First-principles data

We ran r2SCAN+rVV10 with HSE06 band edges on a hexagonal AgCoO$_2$(10-10)/cubic Ge(110) junction and found that its valence offset (film less substrate) is -1.86 eV and its conduction offset (film less substrate) is 0.265 eV. When an orthorhombic BiVO$_4$(010)/monoclinic ScNbO$_4$(010) junction is calculated with r2SCAN+rVV10 with HSE06 band edges, the valence offset (film less substrate) is 0.0134 eV and the conduction offset (film less substrate) is -1.57 eV. When a TiO$_2$(112) [I4$_1$/amd]/CsCl-type TlCl(100) junction is calculated with r2SCAN+rVV10 with HSE06 band edges, the valence offset (film less substrate) is -3.10 eV and the conduction offset (film less substrate) is -1.77 eV. When an orthorhombic Sr$_2$PdO$_3$(101)/tetragonal ScPO$_4$(100) junction is calculated with r2SCAN+rVV10 with HSE06 band edges, the valence offset (film less substrate) is 3.40 eV and the conduction offset (film less substrate) is -1.28 eV. We ran r2SCAN+rVV10 with HSE06 band edges on a tetragonal LaOF(101)/cubic Mg$_2$Sn(111) junction and found that its valence offset (film less substrate) is -4.35 eV and its conduction offset (film less substrate) is 2.01 eV. When a cubic ZnS(110)/tetragonal Si$_3$Ge(112) [diamond structure (110)] junction is calculated with r2SCAN+rVV10 with HSE06 band edges (remark: not checked against measurements), the valence offset (film less substrate) is -1.89 eV and the conduction offset (film less substrate) is 0.69 eV. We ran r2SCAN+rVV10 with HSE06 band edges on a cubic SrO(100)/cubic InP(100) junction and found that its valence offset (film less substrate) is -2.11 eV and its conduction offset (film less substrate) is 1.28 eV. When lanthanum chromite (110) covered by aluminum tetraoxycarbide (010) is calculated with r2SCAN+rVV10 with HSE06 band edges, the valence offset (film less substrate) is -0.82 eV and the conduction offset (film less substrate) is -0.02 eV. We ran r2SCAN+rVV10 with HSE06 band edges on F-43m BP(110) on R-3m CuInO2(01-12) and found that its valence offset (film less substrate) is 0.429 eV and its conduction offset (film less substrate) is 0.692 eV. When a half-Heusler LiZnN(110)/tetragonal AlInP$_2$(100) [zincblende (110)] junction, coincidence cell 3 is calculated with r2SCAN+rVV10 with HSE06 band edges, the valence offset (film less substrate) is 0.580 eV and the conduction offset (film less substrate) is 0.292 eV. When a cubic Si(111)/trigonal ZrS$_2$(0001) junction is calculated with r2SCAN+rVV10 with HSE06 band edges, the valence offset (film less substrate) is 0.75 eV. When a trigonal ZrS$_2$(0001)/orthorhombic Sr$_2$Si(001) junction is calculated with r2SCAN+rVV10 with HSE06 band edges, the valence offset (film less substrate) is -1.08 eV and the conduction offset (film less substrate) is -0.20 eV. We ran r2SCAN+rVV10 with HSE06 band edges on a cubic SrS(100)/cubic PbS(100) junction and found that its valence offset (film less substrate) is -1.70 eV. We ran r2SCAN+rVV10 with HSE06 band edges on a cubic BaF$_2$(110)/orthorhombic BaPdS$_2$(110) junction and found that its valence offset (film less substrate) is -5.25 eV and its conduction offset (film less substrate) is 2.39 eV. When a stannite Ag$_2$ZnSnS$_4$(001)/hexagonal GaN(11-20) junction is calculated with r2SCAN+rVV10 with HSE06 band edges, the valence offset (film less substrate) is 0.26 eV and the conduction offset (film less substrate) is -1.62 eV. We ran r2SCAN+rVV10 with HSE06 band edges on a tetragonal BaSrTi$_2$O$_6$(110) [perovskite (100)]/tetragonal ThOS(001) junction and found that its valence offset (film less substrate) is 0.192 eV and its conduction offset (film less substrate) is 1.65 eV.